| compound | symmetry | system | method | remark | result |
|---|---|---|---|---|---|
| Ba2LaO6Ta | #12 | oxygen vacancy, 8j site at (0.04, 0.27, 0.31), most favorable growth conditions for the defect | r2SCAN with HSE06 band edges | further charges may be stable | formation energy with Fermi level at valence band top (charge +2) -6.70 eV; formation energy with Fermi level at valence band top (charge +1) -3.01 eV; formation energy with Fermi level at valence band top (charge 0) 1.42 eV |
| CdS2Zn | #26 | cadmium self-interstitial, in the growth environment that most promotes this defect | r2SCAN with HSE06 band edges | further charges may be stable | formation energy with Fermi level at valence band top (charge +2) -1.04 eV; formation energy with Fermi level at valence band top (charge +1) 0.87 eV; formation energy with Fermi level at valence band top (charge 0) 2.93 eV |
| CdInSbTe | R3m | N on Te's site, in the growth that favours it most | r2SCAN+rVV10 with HSE06 band edges | - | formation energy with Fermi level at valence band top (charge 0) 2.79 eV; formation energy with Fermi level at valence band top (charge -1) 2.82 eV |
| Zn3Te2Se | Cc | Li on Zn's site, site 4a at 0 0.08 0, in the growth that favours it most | r2SCAN+rVV10 with HSE06 band edges | - | formation energy with Fermi level at valence band top (charge 0) 0.95 eV; formation energy with Fermi level at valence band top (charge -1) 1.01 eV |
| InMg2N4P | #31 | magnesium vacancy, host decomposition products as atomic reservoirs | r2SCAN with HSE06 band edges | - | formation energy with Fermi level at valence band top (charge +4) 2.97 eV; formation energy with Fermi level at valence band top (charge +1) 4.35 eV; formation energy with Fermi level at valence band top (charge -1) 5.38 eV; formation energy with Fermi level at valence band top (charge -2) 7.12 eV |
| Ca2LaNbO6 | #146 | magnesium substituting for lanthanum, in the growth environment that most promotes this defect | r2SCAN with HSE06 band edges | further charges may be stable | formation energy with Fermi level at valence band top (charge 0) 1.68 eV; formation energy with Fermi level at valence band top (charge -1) 2.89 eV |
| C16H10Cl4O6Zn | #2 | hydrogen vacancy, 2i site, fractional coordinates 0.5, 0.63, 0.51, in equilibrium with the competing phases the host would decompose into | r2SCAN+rVV10 with HSE06 band edges | further charges may be stable | formation energy with Fermi level at valence band top (charge 0) 1.19 eV; formation energy with Fermi level at valence band top (charge -1) 3.32 eV |
| beta-N4Si3 | #176 | sulfur substituting for nitrogen, 2c site (1/3, 2/3, 0.25), most favorable growth conditions for the defect | r2SCAN with HSE06 band edges | - | formation energy with Fermi level at valence band top (charge +1) 0.21 eV; formation energy with Fermi level at valence band top (charge 0) 4.34 eV; formation energy with Fermi level at valence band top (charge -1) 8.11 eV |